Simulation summary

Compound & Space group & Case & Method & Cutoff frequency for 50% of the phonon heat transport in 100 nm grains [cm-1] & Cutoff frequency for 90% of the phonon heat transport in 100 nm grains [cm-1] \\
\hline
PdSeO3 & P21/m & at 300 K & r2SCAN+rVV10 & 66 & 223 \\
Cu1 Er3 Ge1 S7 & P63 & absolute temperature 300 K & r2SCAN & 43 & 93 \\
ZnMgGeO$_{4}$ & P4$_{1}$22 & absolute temperature 300 K & r2SCAN & 97 & 233 \\
Zn$_{2}$Na$_{2}$O$_{3}$ & P4$_{3}$2$_{1}$2 & absolute temperature 300 K & r2SCAN & 60 & 174 \\
wurtz-stannite MnCu$_{2}$SiSe$_{4}$ & - & absolute temperature 300 K & r2SCAN & 39 & 96 \\
MoTiCu$_{6}$Se$_{8}$ & P$\bar{4}$2m & absolute temperature 300 K & r2SCAN & 46 & 79 \\
Sc$_{2}$Ba$_{3}$O$_{5}$Se & P4/mmm & absolute temperature 600 K & r2SCAN & 98 & 370 \\
iron arsenic sulfide (FeAsS) & P2$_{1}$/c & absolute temperature 600 K & r2SCAN & 128 & 246 \\
La$_{2}$TeS$_{2}$ & P$\bar{3}$m1 & absolute temperature 600 K & r2SCAN+rVV10 & 57 & 103 \\
V$_{3}$Zn$_{2}$O$_{8}$ & P1 & absolute temperature 300 K & r2SCAN+U & 70 & 194 \\
ordered Ba$_{0.25}$Sr$_{0.75}$ZrO$_{3}$ & Pm & absolute temperature 300 K & r2SCAN & 90 & 331 \\
Al$_{2}$SrSe$_{2}$S$_{2}$ & Cccm & absolute temperature 300 K & r2SCAN+rVV10 & 61 & 183 \\